First-principles data

Crystal & Space group & Method & Result \\
\hline
monoclinic BaAl2ZrO6 & C2/c & DFT (r2SCAN) & unit-cell volume (Z = 4) 541.6 Å³ \\
tetragonal AlGaS5 & I-4 & DFT-PBEsol & unit-cell volume (14 atoms) 280.8 Å³ \\